First-principles data

1. CsSi₂BO₆ (Pm, No. 6): DFT (r2SCAN) unit cell volume 281.8 Å³, number of atoms in the cell 20, volume per atom 14.09 Å³
2. SrPt₂Bi₂ (P2₁/m, No. 11): r2SCAN+rVV10 unit cell volume (10 atoms) 251.9 Å³
3. ZnGeO3 (Cmcm): rigid-ion Morse (force field) unit cell volume 186.1 Å³, number of atoms in the cell 20
4. Rb5Au3O2 (Pbam): DFT (PBE) unit cell volume 635.0 Å³, number of atoms in the cell 20
5. BN (Fmm2, No. 42): rev-vdW-DF2 unit cell volume (8 atoms) 72.10 Å³
6. Sm2Ti2O5S2 (I4/mmm): PBE+D3 unit cell volume 334.4 Å³, number of atoms in the cell 22, volume per atom 15.20 Å³
7. RbBa₂Sr₂BiCu₂O₈ (P-1, No. 2): DFT (r2SCAN) unit cell volume 544.3 Å³, number of atoms in the cell 32
8. Hf₂W₂N₅ (C2/m, No. 12): PET-OMat-S (machine-learned potential) unit cell volume (18 atoms) 207.3 Å³
9. NaBaAgHfS₄ (P-42₁m, No. 113): DFT (PBEsol) unit cell volume 398.3 Å³, number of formula units Z 2
10. UCr₂ (Imma, No. 74): DFT (r2SCAN) unit cell volume 176.5 Å³, number of formula units Z 4
11. CdCl₂ (Pnnm, No. 58): PET-OMAD-S (machine-learned potential) unit cell volume (Z = 2) 146.5 Å³
12. fluorite-type LaH₂ (Fm-3m, No. 225): DFT (LDA) unit cell volume (Z = 4) 171.7 Å³
13. PbTiO2Se (P4mm): RPBE unit cell volume (Z = 1) 93.66 Å³
14. MgZrAuAg (F-43m): PET-OMat-S (machine-learned potential) unit cell volume (16 atoms) 305.7 Å³, volume per atom 19.11 Å³
15. BaYNO (P4/mmm, No. 123): hybrid DFT (HSE06) unit cell volume 71.72 Å³, number of formula units Z 1, volume per atom 17.93 Å³
16. YAg₃P (P4mm, No. 99): PET-MAD-S 1.6 (machine-learned potential) unit cell volume 98.38 Å³, number of formula units Z 1